r2SCAN + spin-orbit coupling predicts that electrons in Y3CuO6 [P-1] (remark: The undoped crystal's own electrons and holes change the coefficient by 10 μV/K or more up to 10¹⁹ per cm³ at 900 K, and the second set's often at heavier doping and lower temperature too. Those values hang on the gap, and on giving electrons and holes the same relaxation time. r2SCAN usually makes a gap too narrow. HSE06 gives these bands a gap of 2.26 eV) has a (PF/τ)_max (300 K) of 8.4 ×10¹⁰ W/(m K² s), a (PF/τ)_max (600 K) of 17 ×10¹⁰ W/(m K² s) and a (PF/τ)_max (900 K) of 20 ×10¹⁰ W/(m K² s). HSE06 + spin-orbit coupling gives p-type conduction in AgZnInTe3 [No. 8] a maximum S²σ/τ at room temperature for abs(S) ≥ 100 μV/K of 5.1 ×10¹⁰ W/(m K² s). r2SCAN + spin-orbit coupling gives p-type conduction in TiGeO4 [No. 14] a (PF/τ)_max (300 K) of 5.4 ×10¹⁰ W/(m K² s), a (PF/τ)_max (600 K) of 14 ×10¹⁰ W/(m K² s) and a (PF/τ)_max (900 K) of 25 ×10¹⁰ W/(m K² s). r2SCAN + spin-orbit coupling gives holes in β-MgAgSb [P4/nmm] (remark: The undoped crystal's own electrons and holes change the coefficient by 10 μV/K or more up to 10²¹ per cm³ at 300 K, up to 10²¹ at 600 K and up to 10²¹ at 900 K, and the second set's often at heavier doping and lower temperature too. Those values hang on the overlap, and on giving electrons and holes the same relaxation time. r2SCAN can close a real gap. HSE06 gives these bands no gap) a (PF/τ)_max (300 K) of 0.85 ×10¹⁰ W/(m K² s), a (PF/τ)_max (600 K) of 4.6 ×10¹⁰ W/(m K² s) and a (PF/τ)_max (900 K) of 11 ×10¹⁰ W/(m K² s). r2SCAN + spin-orbit coupling gives p-type conduction in sulvanite-type copper vanadium telluride (remark: The undoped crystal's own electrons and holes change the coefficient by 10 μV/K or more up to 10¹⁸ per cm³ at 600 K and up to 10¹⁹ at 900 K, and the second set's often at heavier doping and lower temperature too. Those values hang on the gap, and on giving electrons and holes the same relaxation time. r2SCAN usually makes a gap too narrow. HSE06 gives these bands a gap of 1.00 eV) a maximum S²σ/τ at room temperature for abs(S) ≥ 100 μV/K of 5.9 ×10¹⁰ W/(m K² s) and a maximum S²σ/τ at 600 K for abs(S) ≥ 100 μV/K of 22 ×10¹⁰ W/(m K² s). HSE06 + spin-orbit coupling gives p-type conduction in Cu2BeSiTe4 [No. 121] a maximum S²σ/τ at room temperature for abs(S) ≥ 100 μV/K of 4.1 ×10¹⁰ W/(m K² s), a maximum S²σ/τ at 600 K for abs(S) ≥ 100 μV/K of 17 ×10¹⁰ W/(m K² s) and a maximum S²σ/τ at 900 K for abs(S) ≥ 100 μV/K of 39 ×10¹⁰ W/(m K² s). HSE06 + spin-orbit coupling predicts that p-type conduction in ZnInGaTe2Se2 [No. 5] has a (PF/τ)_max (300 K) of 8.5 ×10¹⁰ W/(m K² s), a (PF/τ)_max (600 K) of 26 ×10¹⁰ W/(m K² s) and a (PF/τ)_max (900 K) of 41 ×10¹⁰ W/(m K² s). r2SCAN + spin-orbit coupling gives holes in HgCdS2 [P-4m2] (remark: The undoped crystal's own electrons and holes change the coefficient by 10 μV/K or more up to 10¹⁸ per cm³ at 600 K and up to 10¹⁹ at 900 K, and the second set's often at heavier doping and lower temperature too. Those values, of which some even have their sign reversed, hang on the gap, and on giving electrons and holes the same relaxation time. r2SCAN usually makes a gap too narrow. HSE06 gives these bands a gap of 1.22 eV) a (PF/τ)_max (300 K) of 15 ×10¹⁰ W/(m K² s), a (PF/τ)_max (600 K) of 42 ×10¹⁰ W/(m K² s) and a (PF/τ)_max (900 K) of 74 ×10¹⁰ W/(m K² s).